Calculated properties

fcc Ni by RPBE => conventional cell volume (4 atoms) 44.86 Å³
TaVSe5 [I4mm, no. 107] by GGA-PBE => conventional cell volume 526.0 Å³, number of atoms in the cell 14
Sr2Ta2O7 [Cmc21, no. 36] by r²SCAN+rVV10 => conventional cell volume 607.2 Å³, number of formula units Z 4, volume per atom 13.80 Å³
ZrIn2Si [I4/mmm, no. 139] by GGA-PBEsol => conventional cell volume (Z = 2) 157.0 Å³